First-principles data

cubic BaSnO3 (Pm-3m), (100) surface, against: InP / G0W0@r²SCAN, with the vacuum from r²SCAN (remark: from the mean of two faces 2.0 eV apart) / E$_{vac}$ − E$_{VBM}$ at the G0W0 level 6.22 eV / depth of the G0W0 quasiparticle conduction band edge below the vacuum level 3.25 eV [experimental value: BaSnO3 (Pm-3m): surface ionisation energy 7.01 eV, surface electron affinity 3.91 eV]